Calculated properties

According to DFT-r2SCAN, Mo3Nb2Hf in #65 has a cell volume (12 atoms) of 205.9 Å³ and a volume per atom of 17.15 Å³.
According to DFT-PBEsol, ordered Ta0.5Nb0.5C in #187 has a unit cell volume of 51.61 Å³ and a number of atoms in the cell of 4.
At the PET-OMAD-S (machine-learned potential) level, ordered In0.2Ga0.4Al0.4Sb in #160 shows a volume of the conventional unit cell (hexagonal axes, 30 atoms) of 898.2 Å³.
At the DFT-PBEsol level, Ga2InNAsP in #8 shows a cell volume (12 atoms) of 231.5 Å³.
According to DFT-r2SCAN, Th2CeN4 in #55 has a volume of the unit cell (14 atoms) of 230.6 Å³ and a volume per atom of 16.47 Å³.
According to MS2, BiLiO2 in #141 has a unit cell volume of 211.5 Å³ and a number of formula units Z of 4.
At the rigid-ion Morse (force field) level, cubic perovskite TiCaO3 shows a cell volume of 56.97 Å³ and a number of atoms in the cell of 5.
According to rMS-RPBEl, AgSr2Ba2 in #123 has a conventional cell volume of 279.7 Å³ and a number of atoms in the cell of 5.
At the TM level, Cd5S2Se3 in #160 shows a unit-cell volume (hexagonal axes) of 813.8 Å³ and a number of formula units Z of 3.
At the mBEEF level, GaCr in #227 shows a volume of the unit cell (16 atoms) of 239.5 Å³ and a volume per atom of 14.97 Å³.
According to r2SCAN+rVV10, NbTeSe in #160 has a unit-cell volume (hexagonal axes, Z = 3) of 223.6 Å³.
According to Stillinger-Weber (force field), ZnCd2Se3 in #156 has a volume of the unit cell (6 atoms) of 155.4 Å³ and a volume per atom of 25.90 Å³.
According to r2SCAN+U, V2FeNiO8 in #1 has a unit-cell volume (12 atoms) of 136.6 Å³ and a volume per atom of 11.38 Å³.
At the SevenNet-l3i5 (machine-learned potential) level, Sn3La5 in #193 shows a unit-cell volume (Z = 2) of 555.0 Å³.
According to DFT-r2SCAN, AlMo2 in #63 has a volume of the unit cell (12 atoms) of 184.6 Å³.
According to DFT-r2SCAN, ZnIr2Ti3 in #164 has a unit-cell volume (Z = 1) of 90.90 Å³ and a volume per atom of 15.15 Å³.
According to r2SCAN+rVV10, PrBi2O4Br in P4/mmm has a conventional cell volume (8 atoms) of 144.3 Å³.
According to r2SCAN+rVV10, Sr3Cs2Cl8 in #12 has a conventional cell volume of 1009 Å³ and a number of atoms in the cell of 26.
According to r2SCAN+rVV10, IrSBr in #147 has a cell volume V of 361.1 Å³, a number of formula units Z of 6 and a volume per atom of 20.06 Å³.
According to DFT-r2SCAN, CaY2Pd in P4/mmm has a unit cell volume (4 atoms) of 118.6 Å³.
At the r2SCAN+rVV10 level, InSnS3 in P-31m shows a conventional cell volume (10 atoms) of 245.6 Å³.
At the DFT-HSE06 level, AuZr in #129 shows a volume of the conventional unit cell of 79.29 Å³ and a number of atoms in the cell of 4.
According to r2SCAN+rVV10, La2TeBr2 in #166 has a volume of the conventional unit cell (hexagonal axes, Z = 3) of 512.7 Å³.
At the PET-OMat-S (machine-learned potential) level, ordered CdTe0.5S0.5 in #123 shows a cell volume V of 100.5 Å³, a number of atoms in the cell of 4 and a volume per atom of 25.12 Å³.